## ScCu5Ga2 [P4/mmm]
r2SCAN results
wavelength (dip in reflectance): 400 nm
reflectance (dip in reflectance): 46 %

## Na2CdGe2Se6 [Cc], r2SCAN+rVV10 optimized structure
mTASK results
calculated band gap: 2.70 eV

## PtZnGa [P4/nmm]
r2SCAN results
mean Bader charge (Pt): -1.26 e
mean Bader charge (Zn): 0.51 e
mean Bader charge (Ga): 0.75 e

## Bi2AuSe2 [P21/m]
r²SCAN+rVV10 results
elastic constant (C44): 10.9 GPa
elastic constant (C55): 10.2 GPa
elastic constant (C66): 8.8 GPa
elastic constant (C15): 3.5 GPa
elastic constant (C25): 3.1 GPa
elastic constant (C35): 2.6 GPa

## ordered Ni3Te0.5Se3.5 [Cm]
r²SCAN+rVV10 results
energy of formation: -0.26 eV/atom

## Cs2KLiTe2 [Ibam]
r²SCAN+rVV10 results
mean Bader basin volume (Cs): 43.1 Å³
mean Bader basin volume (K): 21.9 Å³
mean Bader basin volume (Li): 4.5 Å³
mean Bader basin volume (Te): 63.1 Å³

## Y3Au4Si4 [Immm]
r2SCAN results
resistivity times mean free path along worst axis: 70.8 ×10⁻¹⁶ Ω m²

## La(CN2)F [P21/m], 300 K
r2SCAN results
median free path (heat carriers): 18 nm
median speed (heat carriers): 2.8 km/s
median lifetime (heat carriers): 5.9 ps

## Pu2Rh3As [R-3m]
r2SCAN results
energy of formation: -0.83 eV/atom

## CsTmZnTe3 [Cmcm], 300 K
r²SCAN+rVV10 results
median speed (heat carriers along the best direction): 1.2 km/s
median lifetime (heat carriers along the best direction): 13 ps

## ZrTeSe [P1], P1 order with 54% unlike pairs
PET-MAD-S 1.6 (machine-learned potential) results
volume: 24.9 Å³/atom

## Cd2MgHg2ZnS6 [Cm], biaxially strained by -3% in the (001) plane, cell otherwise fixed
PBEsol results
remark: without LO-TO splitting
top optical phonon: 391 cm-1

## CaNi2Sb2O4Se2 [I4/mmm], ε_[110] = +1.2%, uniaxial
r²SCAN+rVV10 results
density of states within about 0.4 eV of the Fermi level: 0.448 states/eV per atom
energy relative to the unstrained cell: 1.206 meV/atom
uniaxial stress, positive in tension: 2.097 GPa

## film of cubic BeTe(110) on tetragonal InGaP2(100) [zincblende (110)], lattice match 3
r²SCAN+rVV10 results
remark: this method missed its lab check
valence offset (film less substrate): 0.06 eV
conduction offset (film less substrate): 0.71 eV

## GdSb2O4I [P4/mmm]
r2SCAN results
energy above hull: 26 meV/atom
cohesive energy: 4.73 eV/atom
density: 6.96 g/cm³
formation energy with spin-orbit coupling: -1.996 eV/atom

## CsCP [R3m]
LAK results
energy of formation: 0.35 eV/atom

## groatite (NaCaMn2(HPO4)2(PO4)), (110) surface plane, top layer O, then NaMnO
r²SCAN+U results
outer atoms move out from slab middle (O): -0.23 Å

## SnZnTe2 [P63mc], two-dimensional (2D) nanosheet, number of layers: 3
rVV10 results
cleavage energy: 0.40 J/m2

## Hf2NbGe [P4/mmm]
r2SCAN results
wavelength (dip in reflectance): 540 nm
reflectance (dip in reflectance): 49 %

## RbKZrO3 [C2/c]
r²SCAN shifted to the HSE06 gap results
onset of direct absorption at 1 per μm: 5.36 eV
calculated onset above band gap: 0.40 eV
onset of direct absorption at 10 per μm: 6.32 eV
direct absorption at 589 nm: 0.00 per μm
efficiency of an ideal solar cell 0.5 μm thick by direct absorption: 0.0 %

## Mg2Sc3MnS8 [R-3m], 1 GPa
PBEsol results
volume: 20.3 Å³/atom

## K2MgNp2Se6 [C2/m]
r²SCAN+rVV10 shifted to the HSE06 gap results
calculated onset above band gap: 0.09 eV
onset of direct absorption at 10 per μm: 3.09 eV
direct absorption at 589 nm: 0.00 per μm
efficiency of an ideal solar cell 0.5 μm thick by direct absorption: 9.7 %

## Ca4IrIn [C2/c]
r2SCAN results
energy of formation: -0.43 eV/atom

## ZrFe4Al [F-43m]
r2SCAN results
plasma frequency: 3.16 eV
rms Fermi velocity: 2.57 ×10⁵ m/s
resistivity times mean free path: 15.1 ×10⁻¹⁶ Ω m²
spin polarisation of current: 48 %

## w-AlN, defect pair of a C-for-N substitution and an Al vacancy
HSE06 results
remark: C_N–v_Al(+5) can rearrange into a lower defect; C_N–v_Al(+5) may not be converged; C_N–v_Al can rearrange into a lower defect; shallow levels aren't counted
highest stable charge: 5 e

## HfZr2N4 [Cmcm]
r²SCAN with spin–orbit coupling results
remark: The undoped crystal's own electrons and holes change the coefficient by 10 μV/K or more up to 10¹⁸ per cm³ at 300 K, up to 10¹⁹ at 600 K and up to 10²⁰ at 900 K, and the second set's often at heavier doping and lower temperature too. Those values, of which some even have their sign reversed, hang on the gap, and on giving electrons and holes the same relaxation time. r2SCAN usually makes a gap too narrow. HSE06 gives these bands a gap of 0.71 eV
undoped conductivity over relaxation time (c, 300 K): 0.016 ×10¹⁸ per Ω m s
undoped conductivity over relaxation time (c, 600 K): 0.58 ×10¹⁸ per Ω m s
undoped conductivity over relaxation time (c, 900 K): 2.4 ×10¹⁸ per Ω m s

## SnO2 [P42/mnm], migration of the N_O–V_O pair, rutile, charge state +1
HSE06 results
migration barrier (along [0 0 1]): 2.10 eV
top of the highest hop in which the guest moves: 2.10 eV

## KMo3Se3 [P63/m]
r2SCAN results
daylight through a 10 nm film: 38 %
width of hyperbolic range: 0.44 eV
mean interband ε2 from 800 to 2500 nm: 0.39

## YCoW2O8 [P2]
r²SCAN+U results
nearest neighbours (W–O): 1.80 Å
nearest neighbours (Co–O): 2.01 Å
nearest neighbours (Y–O): 2.17 Å

## Al-ended 312 MAX-type Ti3AlC2(0001)–Mo(110) interface
r²SCAN+rVV10 results
work of separation: 4.16 J/m²
work of adhesion (at most twice the metal's surface energy): 4.16 J/m²
contact angle: 76.4 degrees
spacing: 2.19 Å

## K2PdClBr3 [Amm2]
MACE-MPA-0 (machine-learned potential) results
volume: 35.7 Å³/atom

## Cd2SnAs2 [P-3m1]
r²SCAN+rVV10 results
bulk modulus: 59 GPa